Calculated properties

1. Sc2AgIn in P4/mmm: DFT (r2SCAN) mean Bader basin volume (Sc) 12.7 Å³, mean Bader basin volume (Ag) 27.9 Å³, mean Bader basin volume (In) 31.6 Å³
2. Mn3In2Br8 in C2/m: r2SCAN+U+rVV10 shifted to the HSE06 gap refractive index at long wavelengths 2.03, electronic permittivity 4.12, refractive index at 589 nm 2.11, birefringence at long wavelengths 0.082, birefringence at 589 nm 0.100, Abbe number 16
3. BaPdSb in P63/mmc: r2SCAN+rVV10 bulk modulus 58 GPa
4. RbLiTiS3 in C2/c: DFT (r2SCAN) field gradient Vzz (Rb) 3.80 ×10²¹ V/m², field gradient's asymmetry (Rb) 0.41, quadrupole coupling size (Rb) 12.3 MHz, highest NQR line (Rb) 6.31 MHz, field gradient Vzz (Li) -0.049 ×10²¹ V/m², field gradient's asymmetry (Li) 0.15
5. Sb2SeS2 in Pnma: r2SCAN+rVV10 mean Bader basin volume (Sb) 22.4 Å³, mean Bader basin volume (Se) 37.6 Å³, mean Bader basin volume (S) 28.6 Å³
6. VMn2B4 in Immm: DFT (r2SCAN) elastic constant (C44) 217 GPa, elastic constant (C55) 234 GPa, elastic constant (C66) 233 GPa
7. Nb25S48 in Cm: DFT (r2SCAN) density 4.38 g/cm³, energy above competing phases -2 meV/atom, cohesive energy 5.38 eV/atom, states at Fermi level 0.29 per eV per atom
8. VCr2B6 in P6/mmm: DFT (r2SCAN) absorption of a small sphere in water (400 to 700 nm) 16 μm²/μm³, absorption of a small sphere in water (700 to 1350 nm) 4.2 μm²/μm³
9. In2AlCrO6 in R3, at 600 K: r2SCAN+U median free path (heat carriers) 43 nm, median speed (heat carriers) 3.7 km/s, median lifetime (heat carriers) 10 ps
10. C16H12CdN10O6 in P-1: hybrid DFT (HSE06) calculated least direct gap 3.16 eV, calculated band gap with spin-orbit coupling 3.10 eV
11. HfFeGe2 in P4/nmm: DFT (r2SCAN) net magnetic moment 0.00 μB per atom
12. Ag2Se3 in Fdd2: r2SCAN+rVV10 density 6.09 g/cm³, energy above competing phases 97 meV/atom, cohesive energy 2.89 eV/atom
13. Sc4C2SbS in P-6m2: DFT (r2SCAN) mean Bader charge (Sc) 1.71 e, mean Bader charge (C) -2.21 e, mean Bader charge (Sb) -1.04 e, mean Bader charge (S) -1.40 e
14. V2W3Al in C2/m: DFT (r2SCAN) states at the Fermi level 0.69 per eV per atom
15. CrVWO6 in P-31c: r2SCAN+U volume 10.5 Å³ per atom
16. Y3Al3Ge2 in Cmcm: DFT (r2SCAN) mean interband ε2 from 800 to 2500 nm 27